Crystal & Symmetry & Case & Theory & Zero-phonon line energy E_ZPL for capture of a hole by the defect with charge -1 [eV] & Franck–Condon shift for hole capture at charge -1 [eV] & ⟨ħω⟩ (h⁺ capture, initial q = -1) [meV] & Classical activation energy for non-radiative capture of a hole by the defect with charge -1 [eV] & Emission peak energy for radiative hole capture in charge state -1 [eV] & Emission linewidth at 300 K for hole capture by the -1 charge state [eV] \\
\hline
C20H44Li2N4 & P-1 & O on N's site, site 2i at 0.11 0.59 0.21 & r2SCAN+rVV10 with HSE06 band edges & 2.76 & 1.24 & 87 & 0.46 & 1.52 & 0.80 \\